Calculated properties

With MACE-MPA-0 (machine-learned potential), we obtain for tetragonal ZnTi4 [I4/mmm] (biaxially strained by +1.2% in the (100) plane) (remark: without LO-TO splitting) a highest optical phonon frequency at Γ of 243 cm-1.
With BEEF-vdW, we obtain for In4Sb3Bi [P-43m] (+3% biaxial strain in the (001) plane) a lowest zone-center optical phonon frequency (negative if imaginary) of 29.76 cm-1.
With GGA-PBEsol, we obtain for tetragonal ZnIr3Mn2 [P4/mmm] (remark: not the ground state) an E_form of -0.2 eV per atom.
Calculations on Y3MgZn4 [R-3m] with r²SCAN yield a Vzz(Mg) of 0.79 ×10²¹ V/m², a η of the EFG at Mg of 0.00, a Mg quadrupolar coupling constant CQ (absolute value) of 3.79 MHz and a Mg NQR frequency ν_NQR (highest line) of 1.14 MHz.
Calculations on orthorhombic Sc3SiS2 [Immm] (biaxially strained by +0.5% in the (001) plane) with GGA-PBEsol yield an electronic DOS in a window of about ±0.2 eV centered on the Fermi energy of 0.311 states/eV per atom, an E_strained − E_unstrained of 0.551 meV/atom and a mean biaxial stress (tension positive) of 0.975 GPa.
Calculations on trigonal PaLa2CsO6 [P-3m1] with HSE yield a calculated smallest direct gap of 4.57 eV, a calculated band gap with SOC of 4.55 eV, a mass density of 7.20 g/cm³ and a ΔE vs. competing phases of 14 meV/atom.
Calculations on a 2D sheet of GdI3 (gadolinium triiodide) with HSE yield an electron effective mass of 0.61 m_e.
Calculations on orthorhombic Sc5SbS4 [Immm] with r²SCAN yield a Sc-3d N(EF) per eV per Sc atom of 0.85, a Sb-5s N(EF) per eV per Sb atom of 0.007, a Sb-5p N(EF) per eV per Sb atom of 0.11 and a S-3p N(EF) per eV per S atom of 0.062.
With r2SCAN with spin–orbit coupling, we obtain for hole carriers in triclinic In2(C2O4)(SeO3)2·4H2O [P-1] a Seebeck coefficient α for a doping density of 1e+18/cm³ at 600 K of 715 uV/K, a Seebeck coefficient α for a doping density of 1e+19/cm³ at 600 K of 517 uV/K, a Seebeck coefficient α for a doping density of 1e+20/cm³ at 600 K of 319 uV/K and a Seebeck coefficient α for a doping density of 1e+21/cm³ at 600 K of 122 uV/K.
With r2SCAN+rVV10, we obtain for triclinic C22H20Mn2N4O12P2 [P-1] a modulus of elasticity in shear of 9.4 GPa, an elastic modulus (E) of 24.6 GPa, a Poisson ratio (ν) of 0.31, a mass density of 1.84 g/cm³, a bulk modulus of 20.4 GPa and a universal elastic anisotropy index of 2.1.
Calculations on tetragonal Zn2Pd9W [P4/mmm] with r²SCAN yield a calculated band gap with SOC of 0.00 eV.
With r2SCAN+rVV10, we obtain for monoclinic Ca2NaIO6 [P21/c] a mass density of 4.33 g/cm³, a ΔE vs. competing phases of -38 meV/atom and a cohesive energy per atom of 4.46 eV per atom.